DFT results

## VTcB₂ (vanadium technetium boride) (I4₁md)
PBEsol+Gutzwiller results
quasiparticle mass renormalisation m*/m_DFT within the Gutzwiller approximation (GA): 1.08
γ per f.u. (Gutzwiller): 5.0 mJ/(mol K²)
Gutzwiller rms local moment √⟨m_z²⟩ at the most magnetic site: 1.70 μ_B